First-principles data

## MgNi$_3$P$_2$ (C2/m)
DFT-PBEsol results
unit cell volume: 444.6 Å³
number of formula units Z: 6

## ordered InP$_{0.4}$As$_{0.4}$Sb$_{0.2}$ (C2)
DFT-PBEsol results
unit-cell volume: 563.7 Å³
number of atoms in the cell: 20

## SrSn$_2$O$_3$ (Pnma)
r2SCAN+rVV10 results
conventional cell volume (Z = 4): 469.7 Å³

## Ba$_2$PuTiO$_6$ (Fm$\bar{3}$m)
DFT (r2SCAN) results
conventional cell volume: 585.6 Å³
number of atoms in the cell: 40

## Ta2H (P-3m1)
DFT (r2SCAN) results
unit cell volume (3 atoms): 38.67 Å³

## TaNbCr$_4$ (F$\bar{4}$3m)
MS-B86bl results
unit-cell volume: 325.1 Å³
number of formula units Z: 4

## Mg3CuS3Se (Cm)
DFT (r2SCAN) results
cell volume: 355.4 Å³
number of formula units Z: 2

## Bi$_4$TeS$_5$ (P2$_1$/m)
r2SCAN+rVV10 results
volume of the unit cell: 549.2 Å³
number of formula units Z: 2
volume per atom: 27.46 Å³